DFT-r2SCAN run on orthorhombic TiPtCu2 [Pmmn] finished: unit-cell volume (Z = 2) = 108.2 Å³, volume per atom = 13.53 Å³